Computed values

L12 YPt3 (Pm-3m); rev-vdW-DF2; unit cell volume (Z = 1) 68.84 Å³
AuBr (I4$_{1}$/amd); PBEsol; volume of the unit cell (16 atoms) 445.2 Å³
BaSnS3 (Pm-3m); PBEsol; cell volume (5 atoms) 125.8 Å³
Ni$_{3}$Nb (P6$_{3}$/mmc); SevenNet-l3i5 (machine-learned potential); cell volume 98.89 Å³; number of formula units Z 2; volume per atom 12.36 Å³